- CdPt5As (#123), on the lattice of CdPt5P: DFT (PBEsol) density of states within about 0.2 eV of the Fermi level 0.446 states/eV per atom